Calculated properties

GdRh3Si2 (No. 191)
functional: r²SCAN
minimum Rh–Si interatomic distance: 2.42 Å
minimum Gd–Si interatomic distance: 3.19 Å

Pd5Sb2Te2 (No. 12)
functional: r²SCAN
minimum Pd–Te interatomic distance: 2.68 Å
minimum Pd–Sb interatomic distance: 2.72 Å

barium monofluoride (BaF) (No. 166)
functional: r²SCAN
minimum Ba–F interatomic distance: 2.63 Å

Ag2FeTeO6 (No. 148)
functional: r²SCAN+U
minimum Te–O interatomic distance: 1.93 Å
minimum Fe–O interatomic distance: 2.04 Å
minimum Ag–O interatomic distance: 2.27 Å

Ag5PSe4Br2 (No. 38)
functional: r²SCAN+rVV10
minimum P–Se interatomic distance: 2.23 Å
minimum Ag–Se interatomic distance: 2.59 Å
minimum Ag–Br interatomic distance: 2.72 Å

Hg2TeBr3 (P21/c)
functional: r²SCAN+rVV10
minimum Hg–Br interatomic distance: 2.58 Å
minimum Hg–Te interatomic distance: 2.69 Å

Sr6Si2NF (Fm-3m)
functional: r²SCAN+rVV10
minimum Sr–N interatomic distance: 2.47 Å
minimum Sr–F interatomic distance: 2.61 Å
minimum Sr–Si interatomic distance: 3.59 Å

BaNdCuO2(BO3) (No. 100)
functional: r²SCAN
minimum B–O interatomic distance: 1.38 Å
minimum Cu–O interatomic distance: 1.94 Å
minimum Nd–O interatomic distance: 2.48 Å
minimum Ba–O interatomic distance: 2.79 Å